Task: estimate the r2SCAN result for Ca5Al2Si3O14 in C2/c.
Answer: bulk modulus 172 GPa

Task: estimate the HSE06 result for a vacancy of Mg next to a vacancy of Mg in MgO in Fm-3m.
Answer: total magnetisation (charge state -2) 2 Bohr magnetons and total magnetisation (charge state -3) 1 Bohr magnetons

Q: What does r2SCAN give for Co2Ir6Ga in P42/mnm?
A: The atomic volume is 14 Å³/atom.

Q: What does HSE06 give for an Al-on-Cu antisite in AgCuAl2O4 in No. 187 (remark: further charges may be stable)?
A: The trap level Et − Ev (2+/+) is 0.93 eV, the trap depth Ec − Et (2+/+) is 1.41 eV, the trap level Et − Ev (+/0) is 1.67 eV and the trap depth Ec − Et (+/0) is 0.67 eV.

Task: estimate the r2SCAN with HSE06 band edges result for Ca on In's site in CaInF5 in C2/c (remark: further charges may be stable).
Answer: ZPL of the conduction-band-to-defect transition (initial charge state 0) 4.07 eV, lattice reorganization energy λ (e⁻ capture, initial q = 0) 2.13 eV, average vibrational quantum for electron capture by a centre of charge 0 35 meV, Huang–Rhys factor (lower bound) for electron capture in the 0 charge state 60.3, classical barrier for nonradiative electron capture in the 0 charge state 0.44 eV and emission peak energy for radiative electron capture in charge state 0 1.94 eV

Task: estimate the r2SCAN + SOC result for holes in chalcopyrite MgGeSb2 (remark: The undoped crystal's own electrons and holes change the coefficient by 10 μV/K or more up to 10¹⁸ per cm³ at 600 K and up to 10¹⁹ at 900 K, and the second set's often at heavier doping and lower temperature too. Those values hang on the gap, and on giving electrons and holes the same relaxation time. r2SCAN usually makes a gap too narrow. HSE06 gives these bands a gap of 0.87 eV).
Answer: thermoelectric power at 600 K and a carrier density of 1e+18 cm⁻³ 474 uV/K, thermoelectric power at 600 K and a carrier density of 1e+19 cm⁻³ 298 uV/K, thermoelectric power at 600 K and a carrier density of 1e+20 cm⁻³ 152 uV/K and thermoelectric power at 600 K and a carrier density of 1e+21 cm⁻³ 55 uV/K

Q: What does r2SCAN + SOC give for Ca(H2PO2)2 in No. 15?
A: The Eg (r2SCAN+SOC) is 6.12 eV.

Q: What does HSE06 give for Bi6MgNb3O18 in No. 1?
A: The highest O on-site moment magnitude within atom-centered spheres is 0.23 Bohr magnetons.